Calculated properties

Calculations on the Al vacancy (VAl) in Al5C3N [P63mc] (site 2b at 1/3 2/3 0.89, in the growth that favours it most) with r2SCAN with HSE06 band edges (remark: further charges may be stable) yield a defect formation energy of the -2 charge state for EF at the valence band edge of 4.24 eV and a defect formation energy of the -3 charge state for EF at the valence band edge of 5.53 eV. With r²SCAN, we obtain for a ZnGeAsP(01-12) slab [R3m] (Zn-terminated, with Ge beneath) an electron work function of 5.0 eV. Calculations on KTlSb2O4 [C2] with r2SCAN shifted to the HSE06 gap yield a RI at 589 nm (along b) of 2.05, a n(589 nm) nearly ⊥ bc of 2.15 and a refractive index (589 nm, 7° from c) of 2.25. Calculations on Ca4Ta2O9 [P-3c1] with r2SCAN, Reuss's bound at 300 K yield a Reuss bulk modulus KR at 300 K (r2SCAN) of 121.1 GPa. Calculations on a Ti-on-Sn substitution (TiSn) in amorphous O-Sn (33.3 at.% Sn, balance O) with HSE (remark: this method failed its lab check; a learned potential made the glass) yield a site-to-site standard deviation of the ε(+1/0) transition level relative to the valence band maximum of 0.18 eV. Calculations on a C-on-As substitution (CAs) in SrAs [P-62m] (site 2e at 0 0 0.3) with r2SCAN+rVV10 with HSE06 band edges yield a N_unpaired (q = +1) of 2 and a N_unpaired (q = 0) of 1. With r²SCAN, we obtain for LaNiPtAl [R3m] a calculated band gap of 0.0 eV. Calculations on MnNi7Bi2As2 [I4/mmm] with r²SCAN yield an average Bader volume of Mn of 10.5 Å³, an average Bader volume of Ni of 12.8 Å³, an average Bader volume of Bi of 24.2 Å³ and an average Bader volume of As of 20.4 Å³.